Simulation summary

When Nb2V2C3 (C2/m) is calculated with DFT-r2SCAN, the unscreened plasma energy of free electrons is 4.20 eV, the least unscreened plasma energy over polarisations is 3.62 eV, the lowest plasmon is 23.09 eV, the sunlight absorbed by an opaque piece is 44 %, the daylight through a 10 nm film is 23 % and the width of hyperbolic range is 0.00 eV. We ran r²SCAN+rVV10 with HSE06 band edges on cubic Rb2O (100)/monoclinic AlGa3N4 (010) [wurtzite (11-20)] and found that its valence offset (film less substrate) is 2.73 eV and its conduction offset (film less substrate) is 1.74 eV.